## cubic Ag4 In1 Sr1 (F-43m)
DFT-r2SCAN results
energy above the convex hull: 25 meV atom⁻¹
atomisation energy per atom: 2.83 eV atom⁻¹
Fermi-level density of states: 0.42 per eV per atom
band value of the electronic specific heat coefficient: 5.94 mJ/(mol K²)
volumetric mass density: 8.19 g cm⁻³

## cubic Co7 Mg4 Sb6 (Im-3m)
DFT-r2SCAN results
energy above the convex hull: 190 meV atom⁻¹
atomisation energy per atom: 3.30 eV atom⁻¹
Fermi-level density of states: 0.24 per eV per atom
band value of the electronic specific heat coefficient: 9.7 mJ/(mol K²)
volumetric mass density: 7.37 g cm⁻³
ΔHf (incl. SOC): -0.048 eV atom⁻¹

## tetragonal Pd2 Y1 Zn4 (P42/mnm)
DFT-r2SCAN results
energy above the convex hull: 30 meV atom⁻¹
atomisation energy per atom: 3.17 eV atom⁻¹
Fermi-level density of states: 0.34 per eV per atom
band value of the electronic specific heat coefficient: 5.53 mJ/(mol K²)
volumetric mass density: 8.05 g cm⁻³

## orthorhombic Nb1 Ni6 V1 (Pmm2)
DFT-r2SCAN results
energy above the convex hull: 16 meV atom⁻¹
atomisation energy per atom: 5.11 eV atom⁻¹
Fermi-level density of states: 0.76 per eV per atom
band value of the electronic specific heat coefficient: 14.40 mJ/(mol K²)
volumetric mass density: 8.98 g cm⁻³

## Rh2CuZn (C2/m)
DFT-r2SCAN results
energy above the convex hull: 80 meV atom⁻¹
atomisation energy per atom: 4.20 eV atom⁻¹
Fermi-level density of states: 0.83 per eV per atom
band value of the electronic specific heat coefficient: 7.84 mJ/(mol K²)
volumetric mass density: 10.55 g cm⁻³

## La2Ni2Zn (Immm)
DFT-r2SCAN results
energy above the convex hull: 3 meV atom⁻¹
atomisation energy per atom: 4.05 eV atom⁻¹
Fermi-level density of states: 0.77 per eV per atom
band value of the electronic specific heat coefficient: 9.10 mJ/(mol K²)
volumetric mass density: 7.52 g cm⁻³

## tetragonal Cu1 Fe4 Pd15 (P4/mmm)
DFT-r2SCAN results
energy above the convex hull: 18 meV atom⁻¹
atomisation energy per atom: 4.34 eV atom⁻¹
Fermi-level density of states: 0.63 per eV per atom
band value of the electronic specific heat coefficient: 29.6 mJ/(mol K²)
volumetric mass density: 10.91 g cm⁻³

## orthorhombic Ga4 Rh1 Sr1 (Cmcm)
DFT-r2SCAN results
energy above the convex hull: 90 meV atom⁻¹
atomisation energy per atom: 3.61 eV atom⁻¹
Fermi-level density of states: 0.39 per eV per atom
band value of the electronic specific heat coefficient: 5.58 mJ/(mol K²)
volumetric mass density: 6.72 g cm⁻³